Simulation summary

We ran r²SCAN+rVV10 with dielectric-dependent hybrid r²SCAN band edges on F-43m CdS(110) on an I-42d CuAlTe2(110) substrate, lattice match 4 (remark: this method missed its lab check) and found that its VBM of CdS relative to CuAlTe2 is -1.59 eV and its CBM of CdS relative to CuAlTe2 is -1.22 eV. We ran r2SCAN on Bi5O2S5 [C2/m] and found that its G-modulus is 17.3 GPa, its Young's modulus E is 46.0 GPa, its Poisson's ratio is 0.33, its ρ is 7.45 g/cm³, its modulus of hydrostatic compression is 42.9 GPa and its universal anisotropy index A^U is 2.9. When ZnCrP2O7 [P-1] is calculated with r²SCAN+U (remark: the magnetic order is undecided), the total magnetic moment per atom is 0.4 Bohr magnetons per atom. We ran r2SCAN on NiSi0.5Ge0.5(10-1)//Si0.5Ge0.5(111) interface, Y on Ni site (areal density 1.88 × 10¹⁴ cm⁻²) (remark: another sort of site lies lower; a lone dopant may differ; an idealized interface; this method failed its lab check) and found that its electron Schottky barrier height is 0.25 eV and its hole barrier height is 0.35 eV. When a (101) slab of lanthanum antimonide (La2Sb) [I4/mmm] (a half layer of La termination above La and Sb) is calculated with r²SCAN+rVV10, the out-of-plane displacement of outer lanthanum atoms (positive away from the slab centre) is -0.03 Å. We ran PET-MAD-S 1.6 (machine-learned potential) on triuranium silicide [I4/mcm] (+3.6% (100) biaxial strain, out-of-plane dimension fixed) and found that its strain-induced change in total energy is 40.84 meV atom⁻¹ and its average of the two in-plane principal stresses (tension taken as positive) is 8.663 GPa. We ran MS-B86bl on sodium scandium tungsten oxide (NaScW2O8) [I-4] (remark: doubtful) and found that its direction-averaged hole mass mh (harmonic mean) is 2.200 m₀. When rhombohedral lanthanum aluminum oxide [R-3c] (ε_[0001] = -1.6%, uniaxial) is calculated with HISS, the calculated E_gap is 6.1 eV. As measured, unstrained LaAlO3 (perovskite, R-3c) has a band gap of 5.6 eV. When electron carriers in wurtzite beryllia is calculated with r²SCAN + SOC, the Seebeck coefficient at 300 K and a carrier concentration of 1e+18 cm⁻³ is -425 uV/K, the Seebeck coefficient at 300 K and a carrier concentration of 1e+19 cm⁻³ is -233 uV/K and the Seebeck coefficient at 300 K and a carrier concentration of 1e+20 cm⁻³ is -80 uV/K. We ran r2SCAN on pyrochlore gadolinium digermanate and found that its G-modulus is 116 GPa, its Young's modulus E is 295 GPa, its Poisson's ratio is 0.27, its ρ is 7.58 g/cm³, its modulus of hydrostatic compression is 210 GPa and its universal anisotropy index A^U is 0.00. When Gd2Ge2O7 (phase not stated) is measured, the density is 6.7 g/cm³. When strontium hydroxide chloride [P63mc] is calculated with r2SCAN, the average electron effective mass is 0.43 m₀. When Ti8Rh3Pd [P4/mmm] is calculated with r2SCAN, the free-carrier plasma frequency is 3.50 eV, the root-mean-square Fermi velocity is 3.89 ×10⁵ m/s, the λ × ρ0 is 16.0 ×10⁻¹⁶ Ω m², the lowest Drude plasma frequency is 2.43 eV, the largest principal plasma frequency is 3.93 eV and the best-axis ρλ is 12.7 ×10⁻¹⁶ Ω m². When Sr2YbSbO6 [P21/c] is calculated with r2SCAN, the E_above_hull is 0.0 meV atom⁻¹, the E_coh is 5.37 eV atom⁻¹, the ρ is 6.81 g/cm³ and the formation energy with SOC is -2.853 eV atom⁻¹. We ran r2SCAN on platinum lead bismuth oxide (PtPbBiO6) [P312] and found that its density of electronic states g(E) within roughly 0.2 eV on either side of the Fermi level is 0.307 states/eV per atom. We ran r2SCAN on MgNbGe [P4/nmm] and found that its mean ε2 over 800–2500 nm (interband only, no Drude term) is 10. When iron sesquioxide [C2/c] is calculated with r²SCAN+U, the bulk modulus B0 is 172 GPa. Experiment gives Fe2O3 (haematite, R-3c) a bulk modulus of 222 GPa (298 K, with K' = 4.53). We ran r²SCAN+rVV10 on BaCu2Bi2 intermetallic [P4/nmm] and found that its Fermi-level density of states is 0.31 per eV per atom. We ran r2SCAN on titanium rhodium arsenide (Ti2Rh5As) [Pbam] and found that its zz component of the Ti electric-field-gradient tensor in its principal axis system is -2.06 ×10²¹ V/m², its electric field gradient asymmetry η at the titanium nucleus is 0.43, its Ti NQCC (absolute value) is 12.3 MHz, its max. NQR freq. (Ti) is 2.58 MHz, its zz component of the As electric-field-gradient tensor in its principal axis system is 9.08 ×10²¹ V/m² and its electric field gradient asymmetry η at the arsenic nucleus is 0.25. When palladium(IV) oxide [Pnnm] is calculated with r²SCAN + SOC (remark: The undoped crystal's own electrons and holes change the coefficient by 10 μV/K or more up to 10²⁰ per cm³ at 600 K and up to 10²¹ at 900 K, and the second set's often at heavier doping and lower temperature too. Those values, of which some even have their sign reversed, hang on the gap, and on giving electrons and holes the same relaxation time. r2SCAN usually makes a gap too narrow. HSE06 gives these bands a gap of 1.41 eV), the undoped Seebeck coefficient at 300 K in the density-of-states scattering model is 368 uV/K, the undoped Seebeck coefficient at 600 K in the density-of-states scattering model is -46 uV/K and the undoped Seebeck coefficient at 900 K in the density-of-states scattering model is -153 uV/K. We ran r²SCAN+rVV10 on Ba3Sr3As4P2 [P-62m] and found that its first-neighbor distance r(P–P) is 2.23 Å, its first-neighbor distance r(As–As) is 2.61 Å, its distance between the nearest strontium and phosphorus atoms is 3.16 Å and its distance between the nearest barium and arsenic atoms is 3.24 Å. We ran r²SCAN+rVV10 on magnesium beryllium nitride (MgBe2N2) [P-3m1] and found that its G-modulus is 184 GPa and its Young's modulus E is 423 GPa. When Ba8In8O19 [Cm] is calculated with PBE0, the high-frequency dielectric constant is 4.06, the lowest optical phonon frequency ω_opt(Γ) is 53 cm^-1 and the top of the phonon spectrum at Γ with the LO–TO correction applied is 656 cm^-1. We ran HSE06 on thallium silver manganese bromide (TlAgMn2Br8) [P-3] and found that its highest Mn on-site moment magnitude within atom-centered spheres is 4.29 μB, its highest Ag on-site moment magnitude within atom-centered spheres is 0.38 μB and its highest Br on-site moment magnitude within atom-centered spheres is 0.13 μB. When h-YFO [P63cm] is calculated with r²SCAN+U, the enthalpy of formation is -2.8 eV atom⁻¹.